the KSnH (010) surface [#11] (thickness t = 9.2 Å) was studied in r2SCAN meta-GGA, where its separation of the film's two opposite outermost atomic planes equals 7.262 Å and its closest atom–atom distance equals 1.805 Å.
Within r2SCAN meta-GGA, the TiPd₇Cu₄ (101̄0) surface [#164] (thickness t = 11.1 Å) (remark: doubtful: the cell's symmetry or starting geometry may have kept it from a lower structure) is found to have a separation of the film's two opposite outermost atomic planes of 9.890 Å.